Computed values

Y$_4$In$_2$O [P2$_1$/m, monoclinic] was studied in HSE (remark: without scattering by electrons; metallic, and in good metals electrons carry most of the heat; the lattice part leaves out scattering by electrons, so may be too high), where its κ$_{lat}$ (a axis, 300 K, HSE06 BTE) equals 2.16 W m⁻¹ K⁻¹, its lattice thermal conductivity along the b axis at 300 K from the Boltzmann transport equation with HSE06 equals 1.90 W m⁻¹ K⁻¹, its HSE06 lattice thermal conductivity κ$_{lat}$ in the c direction at 300 K from the phonon Boltzmann equation equals 2.65 W m⁻¹ K⁻¹, its directionally averaged lattice thermal conductivity κ$_L$ of the isotopically pure crystal at 300 K from the HSE06 phonon BTE equals 2.21 W m⁻¹ K⁻¹ and its highest principal lattice thermal conductivity at 300 K from the Peierls–Boltzmann equation with the HSE06 hybrid functional equals 2.65 W m⁻¹ K⁻¹. Sn3Se4 [R-3m] was studied in HSE06+D3 (remark: without scattering by electrons; metallic, and in good metals electrons carry most of the heat; the lattice part leaves out scattering by electrons, so may be too high), where its κ$_{lat}$ (a axis, 300 K, HSE06 BTE) equals 2.68 W m⁻¹ K⁻¹, its lattice thermal conductivity along the b axis at 300 K from the Boltzmann transport equation with HSE06 equals 2.68 W m⁻¹ K⁻¹, its HSE06 lattice thermal conductivity κ$_{lat}$ in the c direction at 300 K from the phonon Boltzmann equation equals 0.56 W m⁻¹ K⁻¹, its highest principal lattice thermal conductivity at 300 K from the Peierls–Boltzmann equation with the HSE06 hybrid functional equals 2.68 W m⁻¹ K⁻¹ and its directionally averaged lattice thermal conductivity κ$_L$ of the isotopically pure crystal at 300 K from the HSE06 phonon BTE equals 2.00 W m⁻¹ K⁻¹.